RhLi4H4 (I4/m) by r²SCAN => bandwidth of hyperbolic dispersion 0.70 eV, average interband ε₂ between 800 and 2500 nm 6.2